crystal & symmetry & theory & shear elastic modulus [GPa] & E-modulus [GPa] & ν & D_calc [g/cm^3] & incompressibility K [GPa] & elastic anisotropy (universal index) & experiment \\
\hline
Ca₃Ni₂Si₄ (calcium nickel silicide) & C2/m, monoclinic & r²SCAN & 47.4 & 119 & 0.25 & 3.28 & 75.1 & 0.50 & - \\
Rb₃NaBe₂F₈ (rubidium sodium beryllium fluoride) & P-3m1, trigonal & r²SCAN & 20.3 & 51.4 & 0.27 & 3.53 & 37.2 & 0.64 & - \\
Ti₂Cu₃Si (titanium copper silicide) & P6₃/mmc, hexagonal & r²SCAN & 95.1 & 238 & 0.25 & 6.56 & 161 & 0.01 & - \\
Sc₂Pt₄AlSi₃ (scandium platinum aluminum silicide) & P-4m2, tetragonal & r²SCAN & 47.8 & 131 & 0.37 & 9.96 & 170 & 0.32 & - \\
Zr₆CN₃ & R3, rhombohedral & r²SCAN & 111 & 280 & 0.27 & 6.79 & 199 & 0.06 & - \\
Ta₃AlC₂ MAX phase & - & r²SCAN & 170 & 413 & 0.21 & 12.4 & 238 & 0.05 & density 12.2 g/cm³ (theoretical density from lattice parameters) \\
C₁₈H₈B₂N₄S₄ & P-1, triclinic & r2SCAN+rVV10 & 7.6 & 19.1 & 0.26 & 1.59 & 11.5 & 2.9 & - \\
LuNiAl & P-62m & r²SCAN & 37.6 & 101 & 0.35 & 8.49 & 109 & 3.1 & - \\